First-principles data

Formula  Symmetry  Functional  Saturation magnetization [T]  Spin polarization of the density of states at the Fermi level [%]
cubic Cs$_3$Eu$_4$Cl$_{12}$  Im$\bar{3}$, cubic  r²SCAN+rVV10  0.47  100